Li16EuAl12 (I-43m) | PBE+U | cell volume 1054 Å³ | number of atoms in the cell 58 | volume per atom 18.18 Å³
Pb4CdS5 (I4/m) | PET-OMat-S (machine-learned potential) | conventional cell volume 518.7 Å³ | number of formula units Z 2
MgPd4Al3 (#139) | r²SCAN | cell volume 232.3 Å³ | number of atoms in the cell 16
Li2InPb (#225) | GGA-PBEsol | volume of the conventional unit cell 322.4 Å³ | number of formula units Z 4
Ta2AsP (Imm2) | GGA-PBE | unit-cell volume (8 atoms) 134.0 Å³ | volume per atom 16.75 Å³
V3S2 (#139) | r2SCAN+rVV10 | cell volume V 145.9 Å³ | number of atoms in the cell 10
CdBePH (#156) | r²SCAN | unit-cell volume 54.00 Å³ | number of atoms in the cell 4 | volume per atom 13.50 Å³
BeZnTa6Ga2 (#38) | PET-OMat-S (machine-learned potential) | unit-cell volume (Z = 2) 322.7 Å³
MgGeAs2 (P3m1) | r2SCAN+rVV10 | unit cell volume 93.76 Å³ | number of formula units Z 1 | volume per atom 23.44 Å³
Pt2CuAl5 (#65) | MACE-MPA-0 (machine-learned potential) | unit cell volume (Z = 2) 238.2 Å³
FeCo4Al3 (#123) | r²SCAN | unit cell volume 91.12 Å³ | number of atoms in the cell 8
Pt3C (R-3c) | MS-B86bl | unit cell volume (hexagonal axes) 317.3 Å³ | number of formula units Z 6
W6PtCu (#123) | MACE-MPA-0 (machine-learned potential) | cell volume V (Z = 1) 122.2 Å³
ScTi3V4W4B8C4 (Pmm2) | r²SCAN | conventional cell volume 241.9 Å³ | number of formula units Z 1 | volume per atom 10.08 Å³
C5H9N9 (#11) | r2SCAN+rVV10 | volume of the conventional unit cell 393.3 Å³ | number of formula units Z 2
PbLaAlO4 (I4mm) | SevenNet-l3i5 (machine-learned potential) | cell volume 186.7 Å³ | number of atoms in the cell 14
MgCN2 (I-42d) | PET-OMat-S (machine-learned potential) | unit cell volume (Z = 8) 457.3 Å³ | volume per atom 14.29 Å³
Rh3Te4 (#12) | r2SCAN+rVV10 | unit-cell volume (Z = 6) 944.2 Å³
Hf2S2SeTe (#156) | rev-vdW-DF2 | cell volume V 146.5 Å³ | number of formula units Z 1 | volume per atom 24.42 Å³
MnTcN (#186) | r²SCAN | unit cell volume (Z = 2) 65.88 Å³
PdPtRu2Te8 (#2) | r2SCAN+rVV10 | cell volume 277.4 Å³ | number of formula units Z 1
CaAgRhH6 (#216) | DFT-LDA | unit cell volume (36 atoms) 316.5 Å³ | volume per atom 8.793 Å³
Pb4SnS4Te (#160) | MACE-MPA-0 (machine-learned potential) | volume of the unit cell (hexagonal axes, 30 atoms) 852.5 Å³
HfTi3N4 (#166) | GGA-PBEsol | unit cell volume (hexagonal axes) 236.2 Å³ | number of formula units Z 3